Q: What does DFT (r2SCAN) give for Ga2ZnNb (P4/mmm, No. 123)?
A: The imaginary part of the interband dielectric function at 3 eV is 14 and the imaginary part of the interband dielectric function at 5 eV is 17.

Q: What does DFT (r2SCAN) give for Zn4Au4Pd3 (Immm, No. 71)?
A: The imaginary part of the interband dielectric function at 3 eV is 7.2 and the imaginary part of the interband dielectric function at 5 eV is 5.5.